Simulation summary

compound & symmetry & theory & result \\
\hline
Sc10Ge3Sb3 & P-62m & DFT (r2SCAN) & average partial charge on scandium by Bader partitioning 1.30 e; average partial charge on germanium by Bader partitioning -2.24 e; average partial charge on antimony by Bader partitioning -2.09 e \\
KGaUCl$_{6}$ & P$\bar{3}$1c & r²SCAN+U & average partial charge on potassium by Bader partitioning 0.89 e; average partial charge on gallium by Bader partitioning 0.77 e; average partial charge on uranium by Bader partitioning 2.44 e; average partial charge on chlorine by Bader partitioning -0.68 e \\
YZnGa & Imm2 & DFT (r2SCAN) & average partial charge on yttrium by Bader partitioning 1.62 e; average partial charge on zinc by Bader partitioning -0.69 e; average partial charge on gallium by Bader partitioning -0.93 e \\
Sc$_{6}$Ge$_{2}$Te$_{3}$Se & C2/m & DFT (r2SCAN) & average partial charge on scandium by Bader partitioning 1.59 e; average partial charge on germanium by Bader partitioning -2.00 e; average partial charge on tellurium by Bader partitioning -1.34 e; average partial charge on selenium by Bader partitioning -1.52 e \\
Sr$_{2}$Rh$_{4}$GaSn$_{3}$ & P$\bar{4}$m2 & DFT (r2SCAN) & average partial charge on strontium by Bader partitioning 1.41 e; average partial charge on rhodium by Bader partitioning -0.95 e; average partial charge on gallium by Bader partitioning 0.25 e; average partial charge on tin by Bader partitioning 0.24 e \\
ordered Cs$_{0.75}$Na$_{0.25}$Pb & Cmcm & DFT (r2SCAN) & average partial charge on cesium by Bader partitioning 0.69 e; average partial charge on sodium by Bader partitioning 0.77 e; average partial charge on lead by Bader partitioning -0.71 e \\
TaCrPt$_{2}$ & P4/mmm & DFT (r2SCAN) & average partial charge on tantalum by Bader partitioning 1.40 e; average partial charge on chromium by Bader partitioning 0.78 e; average partial charge on platinum by Bader partitioning -1.09 e \\
ScFe$_{4}$B$_{2}$ & Cmmm & DFT (r2SCAN) & average partial charge on scandium by Bader partitioning 1.61 e; average partial charge on iron by Bader partitioning 0.04 e; average partial charge on boron by Bader partitioning -0.88 e \\
CuAlBr$_{4}$ & P$\bar{4}$2c & r²SCAN+rVV10 & average partial charge on copper by Bader partitioning 0.54 e; average partial charge on aluminum by Bader partitioning 2.35 e; average partial charge on bromine by Bader partitioning -0.72 e \\
C$_{14}$H$_{12}$O$_{5}$ & P$\bar{1}$ & r²SCAN+rVV10 & average partial charge on carbon by Bader partitioning 0.37 e; average partial charge on hydrogen by Bader partitioning 0.07 e; average partial charge on oxygen by Bader partitioning -1.20 e \\
Ca$_{6}$Sn$_{2}$O & P$\bar{3}$m1 & DFT (r2SCAN) & average partial charge on calcium by Bader partitioning 1.27 e; average partial charge on tin by Bader partitioning -2.61 e; average partial charge on oxygen by Bader partitioning -1.56 e \\
C$_{27}$H$_{27}$NO$_{4}$ & P1 & r²SCAN+rVV10 & average partial charge on carbon by Bader partitioning 0.14 e; average partial charge on hydrogen by Bader partitioning 0.08 e; average partial charge on oxygen by Bader partitioning -1.20 e; average partial charge on nitrogen by Bader partitioning -1.28 e \\
SrCaCo & C2/m & r²SCAN+rVV10 & average partial charge on strontium by Bader partitioning 0.91 e; average partial charge on calcium by Bader partitioning 0.82 e; average partial charge on cobalt by Bader partitioning -1.73 e \\
RbAgPu2Te4 & Cmcm & r²SCAN+rVV10 & average partial charge on rubidium by Bader partitioning 0.79 e; average partial charge on silver by Bader partitioning 0.03 e; average partial charge on plutonium by Bader partitioning 1.60 e; average partial charge on tellurium by Bader partitioning -1.01 e \\
Hf3Co2Ni & Cmmm & DFT (r2SCAN) & average partial charge on hafnium by Bader partitioning 1.37 e; average partial charge on cobalt by Bader partitioning -1.34 e; average partial charge on nickel by Bader partitioning -1.42 e \\
V$_{3}$OF$_{11}$ & P2$_{1}$ & r²SCAN+U+rVV10 & average partial charge on vanadium by Bader partitioning 2.46 e; average partial charge on oxygen by Bader partitioning -0.78 e; average partial charge on fluorine by Bader partitioning -0.60 e \\
Pd$_{4}$AuZn$_{3}$ & P4/mmm & DFT (r2SCAN) & average partial charge on palladium by Bader partitioning -0.31 e; average partial charge on gold by Bader partitioning -0.35 e; average partial charge on zinc by Bader partitioning 0.53 e \\
EuSn & Cmcm & DFT (r2SCAN) & average partial charge on europium by Bader partitioning 1.23 e; average partial charge on tin by Bader partitioning -1.23 e \\
Ag$_{7}$CoF$_{12}$ & P$\bar{1}$ & r²SCAN+U & average partial charge on silver by Bader partitioning 0.93 e; average partial charge on cobalt by Bader partitioning 1.95 e; average partial charge on fluorine by Bader partitioning -0.71 e \\
Tl$_{5}$Ce$_{2}$F$_{12}$ & C2/m & r²SCAN+U & average partial charge on thallium by Bader partitioning 0.87 e; average partial charge on cerium by Bader partitioning 2.55 e; average partial charge on fluorine by Bader partitioning -0.79 e \\
Sr$_{4}$PtIn & C2/c & DFT (r2SCAN) & average partial charge on strontium by Bader partitioning 1.17 e; average partial charge on platinum by Bader partitioning -2.04 e; average partial charge on indium by Bader partitioning -2.62 e \\
RhGeTe$_{4}$ & C2/m & r²SCAN+rVV10 & average partial charge on rhodium by Bader partitioning -0.17 e; average partial charge on germanium by Bader partitioning 0.36 e; average partial charge on tellurium by Bader partitioning -0.05 e \\
La$_{6}$Zn$_{5}$Ge & Cmmm & DFT (r2SCAN) & average partial charge on lanthanum by Bader partitioning 1.17 e; average partial charge on zinc by Bader partitioning -1.07 e; average partial charge on germanium by Bader partitioning -1.71 e \\
BaSrMgAl & F$\bar{4}$3m & DFT (r2SCAN) & average partial charge on barium by Bader partitioning 0.95 e; average partial charge on strontium by Bader partitioning 1.22 e; average partial charge on magnesium by Bader partitioning -0.52 e; average partial charge on aluminum by Bader partitioning -1.66 e \\
LiLuW$_{2}$O$_{8}$ & P2/c & DFT (r2SCAN) & average partial charge on lithium by Bader partitioning 0.92 e; average partial charge on lutetium by Bader partitioning 2.30 e; average partial charge on tungsten by Bader partitioning 3.10 e; average partial charge on oxygen by Bader partitioning -1.18 e \\
SrCaRu$_{2}$Ge$_{2}$ & P4mm & DFT (r2SCAN) & average partial charge on strontium by Bader partitioning 1.31 e; average partial charge on calcium by Bader partitioning 1.33 e; average partial charge on ruthenium by Bader partitioning -0.67 e; average partial charge on germanium by Bader partitioning -0.65 e \\
RbAl$_{3}$P$_{6}$O$_{20}$ & C222$_{1}$ & DFT (r2SCAN) & average partial charge on rubidium by Bader partitioning 0.92 e; average partial charge on aluminum by Bader partitioning 2.62 e; average partial charge on phosphorus by Bader partitioning 3.90 e; average partial charge on oxygen by Bader partitioning -1.61 e \\
Co$_{14}$NiPd & Amm2 & DFT (r2SCAN) & average partial charge on cobalt by Bader partitioning 0.05 e; average partial charge on nickel by Bader partitioning -0.11 e; average partial charge on palladium by Bader partitioning -0.55 e \\
CrRh$_{2}$Ir & Ama2 & DFT (r2SCAN) & average partial charge on chromium by Bader partitioning 1.06 e; average partial charge on rhodium by Bader partitioning -0.27 e; average partial charge on iridium by Bader partitioning -0.52 e \\
ordered TiBr$_{1.5}$Cl$_{1.5}$ & Pm & r²SCAN+U+rVV10 & average partial charge on titanium by Bader partitioning 1.83 e; average partial charge on bromine by Bader partitioning -0.57 e; average partial charge on chlorine by Bader partitioning -0.65 e \\
C$_{32}$H$_{32}$N$_{2}$O$_{4}$Zn & C2 & r²SCAN+rVV10 & average partial charge on nitrogen by Bader partitioning -1.28 e; average partial charge on hydrogen by Bader partitioning 0.04 e; average partial charge on zinc by Bader partitioning 1.30 e; average partial charge on carbon by Bader partitioning 0.15 e; average partial charge on oxygen by Bader partitioning -1.21 e \\
AgAuAl$_{2}$Te$_{4}$ & I$\bar{4}$ & r²SCAN+rVV10 & average partial charge on silver by Bader partitioning 0.15 e; average partial charge on gold by Bader partitioning -0.22 e; average partial charge on aluminum by Bader partitioning 1.98 e; average partial charge on tellurium by Bader partitioning -0.97 e \\